1. TiV6Ge [Pm-3]: DFT-r2SCAN mass density 6.45 g/cc, E<sub>hull</sub> (compound itself excluded from the hull) 86 meV per atom, energy of cohesion 4.73 eV/atom, total DOS at the Fermi energy 1.12 per eV per atom
2. linnaeite (tricobalt tetrasulfide): r²SCAN+rVV10 mass density 4.86 g/cc, E<sub>hull</sub> (compound itself excluded from the hull) -41 meV per atom, energy of cohesion 4.43 eV/atom [lab value: density = 4.8 g/cm³ (linnaeite)]
3. Lu<sub>32</sub>LiO<sub>45</sub>N [P1, triclinic], spin-unpolarized: DFT-r2SCAN mass density 9.41 g/cc, energy of cohesion 7.13 eV/atom
4. Ge<sub>7</sub>C [Cm, monoclinic]: DFT-r2SCAN mass density 5.455 g/cc, ⟨d<sub>NN</sub>⟩ 2.229 angstrom, lattice parameter a 12.64 angstrom, b-axis lattice constant 3.822 angstrom, unit-cell parameter c 6.655 angstrom, angle between the a and c axes of the conventional cell 99.94 deg
5. Ta<sub>2</sub>NiZn<sub>2</sub>O<sub>8</sub> [C2/c, monoclinic]: DFT-r2SCAN mass density 7.86 g/cc, E<sub>hull</sub> (compound itself excluded from the hull) 10 meV per atom, energy of cohesion 5.92 eV/atom
6. HP-bismuth trioxide: DFT-r2SCAN mass density 9.64 g/cc, E<sub>hull</sub> (compound itself excluded from the hull) 35 meV per atom, energy of cohesion 3.87 eV/atom [lab value: Bi2O3 (P21/c): cohesive energy = 1735.6 kJ/mol (298 K, enthalpy of atomisation at 298.15 K); Bi2O3 (α, P21/c): density = 9.39 g/cm³]
7. Cr<sub>3</sub>CAs [Cmcm, orthorhombic]: DFT-r2SCAN mass density 6.41 g/cc, E<sub>hull</sub> (compound itself excluded from the hull) 57 meV per atom, energy of cohesion 4.30 eV/atom, total DOS at the Fermi energy 0.31 per eV per atom
8. GaIrBa<sub>4</sub> [C2/c, monoclinic]: DFT-r2SCAN mass density 5.65 g/cc
9. amorphous silicon yttrium oxynitride (Si<sub>0.94</sub>Y<sub>0.06</sub>O<sub>1.09</sub>N<sub>0.587</sub>): a learned potential ρ 2.759 g/cc, number density 77.473 atoms/nm³, cation coordination number (average) 4.129
10. NiNb<sub>3</sub>Si<sub>2</sub> [Cmcm, orthorhombic]: DFT-r2SCAN mass density 7.22 g/cc, E<sub>hull</sub> (compound itself excluded from the hull) 100 meV per atom, energy of cohesion 6.16 eV/atom, total DOS at the Fermi energy 0.59 per eV per atom
11. ZnGeO<sub>2</sub> [Pca2<sub>1</sub>, orthorhombic]: DFT-r2SCAN mass density 4.93 g/cc, E<sub>hull</sub> (compound itself excluded from the hull) 40 meV per atom, energy of cohesion 4.25 eV/atom
12. CoRuZrP<sub>2</sub> [I-4m2, tetragonal]: DFT-r2SCAN mass density 7.655 g/cc, ⟨d<sub>NN</sub>⟩ 2.385 angstrom, lattice parameter a 3.764 angstrom, unit-cell parameter c 9.592 angstrom, average distance from the Zr site to its 16 nearest neighbors 2.968 angstrom
13. a-Se<sub>0.65</sub>Te<sub>0.27</sub>Ge<sub>0.08</sub>: r²SCAN+rVV10 (remark: a learned potential made the glass) ρ 4.714 g/cc, modulus of elasticity 14.130 GPa, average number of nearest neighbors per atom 2.236, mean bond length ⟨d⟩ 2.493 angstrom, formation energy per atom 0.025 eV/atom
14. Zn3CdSn2O6 [P4mm]: r²SCAN+rVV10 mass density 5.886 g/cc, ⟨d<sub>NN</sub>⟩ 2.071 angstrom, lattice parameter a 3.933 angstrom, unit-cell parameter c 11.71 angstrom, average distance from the Zn site to its 4 nearest neighbors 2.017 angstrom
15. TiGa<sub>5</sub>ZnN<sub>7</sub> [Cm, monoclinic]: DFT-r2SCAN mass density 5.74 g/cc, energy of cohesion 4.58 eV/atom
16. SnGaCa [P6<sub>3</sub>/mmc, hexagonal]: rev-vdW-DF2 mass density 4.97 g/cc, E<sub>hull</sub> (compound itself excluded from the hull) -12 meV per atom, total DOS at the Fermi energy 0.12 per eV per atom
17. Ba<sub>3</sub>B<sub>2</sub>Sn<sub>3</sub>O<sub>12</sub> [P-62m, hexagonal]: DFT-r2SCAN mass density 5.876 g/cc, ⟨d<sub>NN</sub>⟩ 1.862 angstrom, lattice parameter a 8.934 angstrom, unit-cell parameter c 4.013 angstrom, average distance from the Sn site to its 6 nearest neighbors 2.071 angstrom
18. Ta2N [P-31m]: DFT-r2SCAN mass density 15.67 g/cc, E<sub>hull</sub> (compound itself excluded from the hull) -108 meV per atom, energy of cohesion 7.94 eV/atom, total DOS at the Fermi energy 0.29 per eV per atom [lab value: Ta2N (P63/mmc): density = 15.6 g/cm³ (300 K, bulk material), cohesive energy = 7.98 eV per atom (atomization enthalpy at 298 K, thermochemical cycle)]
19. scandium phosphide [P6<sub>3</sub>/mmc, hexagonal]: r²SCAN+rVV10 mass density 3.32 g/cc, energy of cohesion 5.53 eV/atom, total DOS at the Fermi energy 0.109 per eV per atom [lab value: ScP (Fm-3m): density = 3.28 g/cm³ (X-ray), cohesive energy = 1062 kJ/mol (heats of formation)]
20. amorphous Si51La34B15 oxide: r²SCAN+rVV10 (remark: a learned potential made the glass) ρ 4.00 g/cc
21. NaInAsO<sub>4</sub>F [C2/c, monoclinic]: DFT-r2SCAN mass density 4.58 g/cc
22. Pt<sub>3</sub>LaB [P4mm, tetragonal]: DFT-r2SCAN mass density 14.55 g/cc, ⟨d<sub>NN</sub>⟩ 2.326 angstrom, lattice parameter a 4.040 angstrom, unit-cell parameter c 5.140 angstrom, average distance from the La site to its 16 nearest neighbors 3.175 angstrom
23. Dy<sub>3</sub>Pr<sub>2</sub>Si<sub>4</sub> [P2<sub>1</sub>/c, monoclinic]: DFT-r2SCAN mass density 6.68 g/cc, E<sub>hull</sub> (compound itself excluded from the hull) -29 meV per atom, total DOS at the Fermi energy 0.66 per eV per atom
24. YCrS3 [R3c]: DFT-r2SCAN mass density 3.84 g/cc, E<sub>hull</sub> (compound itself excluded from the hull) 106 meV per atom, energy of cohesion 4.91 eV/atom
25. SnSi2Te6 [C2/c]: r²SCAN+rVV10 mass density 5.05 g/cc, E<sub>hull</sub> (compound itself excluded from the hull) 77 meV per atom, energy of cohesion 3.18 eV/atom
26. ordered In<sub>0.75</sub>Al<sub>0.25</sub>Sb [Pmm2, orthorhombic]: DFT-HSE06 mass density 5.321 g/cc, ⟨d<sub>NN</sub>⟩ 2.753 angstrom
27. WCsN<sub>2</sub> [Fd-3m, cubic]: DFT-r2SCAN mass density 6.88 g/cc, E<sub>hull</sub> (compound itself excluded from the hull) 21 meV per atom, total DOS at the Fermi energy 0.37 per eV per atom
28. a-Zn<sub>0.74</sub>Si<sub>0.14</sub>In<sub>0.12</sub>O<sub>x</sub>: r²SCAN+rVV10 (remark: a learned potential made the glass) ρ 5.23 g/cc
29. In<sub>2</sub>MgGeN<sub>4</sub> [I-42m, tetragonal]: DFT-r2SCAN mass density 5.84 g/cc, E<sub>hull</sub> (compound itself excluded from the hull) 40 meV per atom, energy of cohesion 4.07 eV/atom
30. amorphous Co<sub>0.72</sub>Fe<sub>0.18</sub>B<sub>0.1</sub> alloy: DFT-r2SCAN (remark: a learned potential made the glass) ρ 8.39 g/cc
31. Y2SiSe [I41/amd]: DFT-r2SCAN mass density 4.79 g/cc, E<sub>hull</sub> (compound itself excluded from the hull) 12 meV per atom, energy of cohesion 5.39 eV/atom, total DOS at the Fermi energy 0.13 per eV per atom
32. Al<sub>2</sub>Pt<sub>2</sub>LaLi [P-3m1, trigonal]: DFT-r2SCAN mass density 8.636 g/cc, ⟨d<sub>NN</sub>⟩ 2.679 angstrom, lattice parameter a 4.333 angstrom, unit-cell parameter c 6.975 angstrom, average distance from the Li site to its 12 nearest neighbors 2.814 angstrom